DFT results

When Ti3P (I-4) is calculated with r²SCAN, the Ti-3d N(EF) per eV per Ti atom is 0.74 and the P-3p N(EF) per eV per P atom is 0.052.
When tetragonal CdLa2Si2 (P4/mbm, tetragonal) is calculated with r²SCAN, the La-5d N(EF) per eV per La atom is 0.69, the La-4f N(EF) per eV per La atom is 0.049, the Cd-4d N(EF) per eV per Cd atom is 0.013 and the Si-3p N(EF) per eV per Si atom is 0.16.
We ran r²SCAN on monoclinic ClP5Pu6 (C2/m, monoclinic) and found that its Pu-6d N(EF) per eV per Pu atom is 0.16, its Pu-5f N(EF) per eV per Pu atom is 1.49, its P-3p N(EF) per eV per P atom is 0.061 and its Cl-3p N(EF) per eV per Cl atom is 0.024.
We ran r²SCAN on tetragonal Mg3Sr4 (I4/mmm, tetragonal) and found that its Sr-4d N(EF) per eV per Sr atom is 1.03.
We ran r²SCAN on cubic Ag (Im-3m, cubic) and found that its Ag-4d N(EF) per eV per Ag atom is 0.036.
We ran r²SCAN on MoRuB (Pnma) and found that its Mo-4d N(EF) per eV per Mo atom is 0.67, its Ru-4d N(EF) per eV per Ru atom is 0.44 and its B-2p N(EF) per eV per B atom is 0.077.
When rhombohedral Al2Co7Sc3 (R-3m, rhombohedral) is calculated with r²SCAN, the Sc-3d N(EF) per eV per Sc atom is 0.42, the Co-3d N(EF) per eV per Co atom is 0.84 and the Al-3p N(EF) per eV per Al atom is 0.21.
We ran r²SCAN on orthorhombic TiZr4 (Ibam, orthorhombic) and found that its Zr-4d N(EF) per eV per Zr atom is 0.90 and its Ti-3d N(EF) per eV per Ti atom is 0.98.
When Ca3PdPt6B2 (R-3m) is calculated with r²SCAN, the Ca-3d N(EF) per eV per Ca atom is 0.12, the Pd-4d N(EF) per eV per Pd atom is 0.13, the Pt-5d N(EF) per eV per Pt atom is 0.12 and the B-2p N(EF) per eV per B atom is 0.16.
When orthorhombic Au4Ca11In9 (Cmmm, orthorhombic) is calculated with r²SCAN, the Ca-3d N(EF) per eV per Ca atom is 0.37, the Au-5d N(EF) per eV per Au atom is 0.038, the In-5s N(EF) per eV per In atom is 0.033 and the In-5p N(EF) per eV per In atom is 0.47.
When Y8Ge3SbTe4 (R-3m) is calculated with r2SCAN+rVV10, the Te-5p N(EF) per eV per Te atom is 0.038.
We ran r²SCAN on monoclinic Al2In3La2 (C2/m, monoclinic) and found that its La-5d N(EF) per eV per La atom is 0.58, its La-4f N(EF) per eV per La atom is 0.078, its In-5s N(EF) per eV per In atom is 0.054, its In-5p N(EF) per eV per In atom is 0.19 and its Al-3p N(EF) per eV per Al atom is 0.18.
When monoclinic Hf5Sc2Zr5 (C2/m, monoclinic) is calculated with r²SCAN, the Sc-3d N(EF) per eV per Sc atom is 0.99, the Hf-5d N(EF) per eV per Hf atom is 1.10 and the Zr-4d N(EF) per eV per Zr atom is 1.31.
We ran r²SCAN on LaScRuGe2 (I-4m2) and found that its La-5d N(EF) per eV per La atom is 0.76, its La-4f N(EF) per eV per La atom is 0.063, its Sc-3d N(EF) per eV per Sc atom is 0.35, its Ru-4d N(EF) per eV per Ru atom is 0.92, its Ge-4s N(EF) per eV per Ge atom is 0.031 and its Ge-4p N(EF) per eV per Ge atom is 0.24.
When cubic AlCa2Mg (Fm-3m, cubic) is calculated with r²SCAN, the Ca-3d N(EF) per eV per Ca atom is 0.45 and the Al-3p N(EF) per eV per Al atom is 0.58.
When CaY3Ag2 (Pmc21) is calculated with r²SCAN, the Ca-3d N(EF) per eV per Ca atom is 0.70, the Y-4d N(EF) per eV per Y atom is 1.11 and the Ag-4d N(EF) per eV per Ag atom is 0.052.